{"compound": "CsLaMgTe2S", "space_group": "Cmc21", "method": "HSE06 hybrid DFT", "net magnetic moment per f.u. [μB]": 0.00}
{"compound": "K2NaFe2F7", "space_group": "Ccce", "method": "r2SCAN meta-GGA", "total spin moment [μB per formula unit]": 0.00}
{"compound": "lithium metastannate", "space_group": "P3112", "method": "r2SCAN meta-GGA", "net magnetic moment [μB per formula unit]": 0.00}
{"compound": "Cr2FeAl", "space_group": "F-43m", "method": "r2SCAN meta-GGA", "net magnetic moment [μB per formula unit]": 1.0}